First-principles data

## UOI [#12]
r2SCAN+rVV10 results
energy of exfoliation: 13.0 meV/Å^2
exfoliation energy per atom: 35 meV per atom
monolayer IP: 4.29 eV

## w-BN, Be incorporated on the B sublattice (BeB), defect formation energy minimized over growth conditions
r2SCAN with HSE06 band edges results
remark: further charges may be stable
E_f(q = 0, EF = E_VBM): 2.61 eV
E_f(q = -1, EF = E_VBM): 2.96 eV

## AuAg2MnS4 [#121], +1% biaxial strain parallel to (001), zero out-of-plane strain
MACE-MPA-0 (machine-learned potential) results
remark: doubtful: it relaxed to a cell whose proportions differ from the given one's by over 8%; without LO-TO splitting
ω_max(Γ): 336 cm⁻¹

## monoclinic Mo2HfO8 [#15]
PET-MAD-S 1.6 (machine-learned potential) results
V/N: 12.9 A^3/atom

## ordered inverse spinel TiMg2O4
r²SCAN results
absolute ratio of negative- to positive-Grüneisen mode contributions to thermal expansion at 300 K, calculated with r²SCAN: 0.00 %
direction-averaged CLTE at 300 K (full QHA with r2SCAN): 7.9 ppm/K
average αK_T from 300 to 1000 K calculated with r²SCAN: 4.46 MPa/K
experiment: TiMg2O4 (Fd-3m): linear thermal expansion coefficient 10.97 10⁻⁶/K (298 to 1273 K)

## (100) Na4Ge2Te5 surface [#2]
r2SCAN+rVV10 results
surface formation energy: 0.29 J m⁻²

## NiNbGe [#139]
r²SCAN results
⟨V_Bader⟩(Nb): 14.9 Å³
⟨V_Bader⟩(Ni): 11.7 Å³
⟨V_Bader⟩(Ge): 16.2 Å³

## Ge6SnTe8 [#148], under +0.75% shear between [11-20] and [0001]
r2SCAN0 results
calculated direct band gap: 1.151 eV